When cinnabar (mercuric sulfide) (P3_221) (+0.8% equibiaxial strain in (11-20)) is calculated with rVV10, the lowest q = 0 optical phonon frequency ν_opt (minus sign if imaginary) is 34.63 1/cm.